Calculated properties

compound; space group; system; theory; result
cubic BaSnO3; Pm-3m; barium antisite on the tin site; r2SCAN with HSE06 band edges; "unpaired electrons (charge +2) 2; unpaired electrons (charge 0) 0.00; unpaired electrons (charge -1) 1; unpaired electrons (charge -2) 0.00"
La8PTe4S3; R-3m; -; r2SCAN+rVV10; "shear modulus 38.0 GPa; Young's modulus 96.5 GPa; Poisson ratio 0.27; density 6.13 g/cm³; hydrostatic bulk modulus 70.0 GPa; universal anisotropy index 1.8"